Computed values

We ran HSE06 on CuPdAg4 (C2/m) and found that its lowest zone-center optical phonon frequency (negative if imaginary) is 70.71 cm-1.
When La3Y3Bi3Te2Se (Cm) (at 2 GPa) is calculated with PET-MAD-S 1.6 (machine-learned potential), the lowest zone-center optical phonon frequency (negative if imaginary) is 40.64 cm-1.